Q: What does HSE03 give for Al$_{3}$BN$_{2}$Sb$_{2}$ (Cm, monoclinic)?
A: The cell volume V is 254.0 Å³ and the number of formula units Z is 2.

Task: estimate the r²SCAN+rVV10 result for CdPbSeTe (P3m1, trigonal).
Answer: cell volume (Z = 2) 268.3 Å³

Q: What does r²SCAN+rVV10 give for Cd$_{2}$ZnSe$_{3}$ (Imm2, orthorhombic)?
A: The volume of the conventional unit cell (12 atoms) is 315.2 Å³ and the volume per atom is 26.27 Å³.

Q: What does GGA-PBE give for MgZn$_{3}$Sn$_{2}$O$_{8}$ (R$\bar{3}$m, rhombohedral)?
A: The unit cell volume (hexagonal axes) is 500.1 Å³ and the number of formula units Z is 3.

Task: estimate the r²SCAN result for HfSn$_{2}$O$_{6}$ (P$\bar{3}$1m, trigonal).
Answer: unit cell volume (9 atoms) 108.8 Å³

Task: estimate the PET-OMat-S (machine-learned potential) result for IrCoCuAl (F-43m).
Answer: conventional cell volume (16 atoms) 202.4 Å³ and volume per atom 12.65 Å³

Task: estimate the r²SCAN result for LaY3 (Pm-3m).
Answer: unit cell volume (Z = 1) 137.8 Å³

Q: What does r²SCAN give for ZrFe$_{4}$Pt (F$\bar{4}$3m, cubic)?
A: The volume of the unit cell is 331.2 Å³ and the number of atoms in the cell is 24.